r²SCAN predicts that Ta1 V3 W4 (Pmmm) has a calculated electronic band gap of 0.00 eV. r²SCAN with HSE06 band edges predicts that magnesium incorporated on the gallium sublattice in Ga3 N3 O1 Zn1 (P1) (1a site (0.15, 0.32, 0.76), in equilibrium with the host's decomposition products) (remark: further charges may be stable) has a formation energy at the VBM for charge state 0 of 3.32 eV and a formation energy at the VBM for charge state -1 of 3.69 eV. strained cells' stresses (r²SCAN) gives Ag1 Sc1 Te2 (P6₃mc) (temperature: 900, bands: hse06, carriers: electrons, doping: 19) a longitudinal modulus M passed to AMSET of 73 GPa. r²SCAN gives Ir1 P1 Zr1 (P-62m) a ΔEf of -1.19 eV per atom. r²SCAN gives Cd3 S3 Te1 Zn1 (Pm) a softest optical mode frequency at q = 0 (negative if unstable) of 41.99 cm^-1. r²SCAN+rVV10 predicts that ordered HgI₁.₅Cl₀.₅ (Pmm2) has a ΔE_hull of 26 meV/atom, a cohesive energy of 1.63 eV per atom, a D_calc of 6.15 g/cc and a DFT+SOC formation energy of -0.433 eV per atom. GGA-PBEsol predicts that Cu1 Pt1 (Pmmn) has a D_calc of 15.90 g/cc, an average nearest-neighbor distance of 2.597 Å, a unit-cell edge length a of 2.732 Å, a b lattice parameter of 4.475 Å, a c lattice constant of 4.420 Å and a ⟨dNN⟩ (Cu site, 12-fold coordination) of 2.678 Å. As measured, Cu1 Pt1 (hongshiite, R-3m) has a density of 15.63 g/cm³. r²SCAN+rVV10 gives C₁₃H₁₄FNO₇S (P2₁) an effective mass of electrons at an angle of 13° to [10−1] of 7.2 m0 and a mn* at 22° to the bc-plane normal of 8.8 m0. r²SCAN+rVV10 predicts that C4H8N10O6 (P21/c) has a mn* at 7° to the bc-plane normal of 9.3 m0, an electron mass 7° off the c-axis of 19 m0 and a me*[010] of 22 m0. HSE predicts that indium incorporated on the mercury sublattice in beta-mercury(II) sulfide has a (1+/0) charge transition level above the VBM of 0.39 eV and a (1+/0) charge transition level below the CBM of 0.00 eV. r²SCAN gives La3 Pt7 Si4 (C2/m) a ΔEf of -1.07 eV per atom. r²SCAN with HSE06 band edges predicts that carbon incorporated on the oxygen sublattice in bronze-phase titanium(IV) oxide (most favourable growth environment for this defect, position 4i, (x, y, z) = (0.26, 0, 0.15)) (remark: further charges may be stable) has a formation energy at the VBM for charge state 0 of 4.49 eV, a formation energy at the VBM for charge state -1 of 7.40 eV and a formation energy at the VBM for charge state -2 of 9.91 eV. r²SCAN+SOC gives the (0001) surface plane of Cu3 Zr1 (P6₃/mmc) (6.3 Å thick layer) a surface energy of 1.89 J m-2. PBEsol with the coupling to phonons gives Ge1 Pt5 (C2/m) a linear specific heat coefficient of 13.60 mJ/(mol K²). r²SCAN predicts that Ti2TaAg (P4/mmm) has an absorptive part of the interband relative permittivity at 3 eV of 11 and an absorptive part of the interband relative permittivity at 5 eV of 9.7. r²SCAN predicts that the (100) surface of Ba2TbNbO6 (I4/m) (ending in O over O and Ba2TbNbO2) (remark: 4f levels left out) has an E − E_VBM of occupied surface states of 0.37 eV and a mean in-plane tensile surface stress of 0.2 N/m. HSE predicts that the (102) surface plane of boron trisulfide (B₂S₃) (P2₁/c) (B₂S₃ termination above B₂S₃, from the bulk band edges) has a surface ionization potential (IP) of 6.84 eV. r²SCAN+rVV10 predicts that Ce1 Hf1 Na2 Se4 (P2/m) has a net magnetic moment μ of 0.00 Bohr magnetons per atom. r²SCAN+rVV10 gives As1 Bi1 Ca4 I2 (P2/m) an electron occupation of the 6s subshell per bismuth atom of 1.8, a mean energy of the filled bismuth 6s states measured from the valence band edge of -9.80 eV, an electron occupation of the 6p subshell per bismuth atom of 5.0, a mean energy of the filled bismuth 6p states measured from the valence band edge of -1.07 eV, an electron occupation of the 4s subshell per arsenic atom of 1.8 and a mean energy of the filled arsenic 4s states measured from the valence band edge of -9.61 eV. r²SCAN gives Nb1 Pd9 Sn2 (P4/mmm) a R at λ = 450 nm of 58 %, a R at λ = 550 nm of 66 %, a R at λ = 633 nm of 63 % and a R at λ = 650 nm of 63 %. HSE gives KZn(BH4)Cl2 (P21/m) an optical dielectric constant of 2.43, a n of 1.56, a n_max − n_min of 0.034, a sub-gap reflectivity R of 0.048 and an αe of 12.0 Å³ per formula unit. HSE gives Na1 Sm1 Te2 (R-3m) (remark: 4f levels left out) a calculated electronic band gap of 1.72 eV. r²SCAN+U+rVV10 predicts that NiRh2F11 (Iba2) has a ΔE_hull of 83 meV/atom and a D_calc of 4.16 g/cc. r²SCAN predicts that Bi1 Pt2 Y2 (P4/mbm) has a V/N of 22.8 Å3/atom. r²SCAN+U predicts that CsFePaO5 (C2/c) has an E(VB) − E(VB−1) in the spin channel of the valence-band maximum of 0.04 eV. HSE gives silicon incorporated on the gallium sublattice in Au1 Ga1 Sc1 (P-6m2) (1 in every 12 substituted) an energy of substitution of 0.10 eV. r²SCAN+rVV10 gives non-crystalline 79.5HfO₂·14.5Al₂O₃·6Sc₂O₃ (remark: a learned potential made the glass) a material density of 7.804 g/cc, an E of 160 GPa, a mean cation coordination number of 6.02, a mean bond length ⟨d⟩ of 2.054 Å and a formation energy per atom (E_form) of -3.63 eV per atom. r²SCAN+rVV10 predicts that Ag2 Au1 Sn1 Te4 (I-42m) has a Bader volume averaged over Ag sites of 24.8 Å³, a Bader volume averaged over Au sites of 28.9 Å³, a Bader volume averaged over Sn sites of 26.9 Å³ and a Bader volume averaged over Te sites of 37.2 Å³. r²SCAN gives AgAsO4 (C2/c) a calculated electronic band gap of 1.54 eV. PET-MAD-S 1.6 (machine-learned potential) gives Ca2 F2 Ge1 Te2 (P-4m2) a ΔEf of -2.24 eV per atom. isotropic Eliashberg theory in r²SCAN predicts that Ta6 Zn7 (R-3m) has a Tc obtained from the isotropic Eliashberg equations with the r²SCAN functional of 0.0 K. r²SCAN predicts that B2 Pb2 S5 (P4₁2₁2) has a bulk modulus B0 of 42 GPa.